DFT results

[HSE06 with spin–orbit coupling] Cu1 S4 Sr1 Ta1 (space group P21/m, No. 11), p-type conduction: 900 K Seebeck coefficient when doped to 1e+18 carriers per cubic centimeter = 808 μV K⁻¹, 900 K Seebeck coefficient when doped to 1e+19 carriers per cubic centimeter = 609 μV K⁻¹, 900 K Seebeck coefficient when doped to 1e+20 carriers per cubic centimeter = 412 μV K⁻¹, 900 K Seebeck coefficient when doped to 1e+21 carriers per cubic centimeter = 219 μV K⁻¹